DFT results

Sn₂In₃PtSr₃ (P-62m), +1% [0001] uniaxial strain by r2SCAN meta-GGA → unit-cell parameter a 7.798 Å, c 4.777 Å, ρ 6.864 g cm⁻³, avg. NN distance rNN 3.062 Å, d_min(Pt–first shell) 2.984 Å, maximum first-shell Pt–neighbour separation r_max 3.149 Å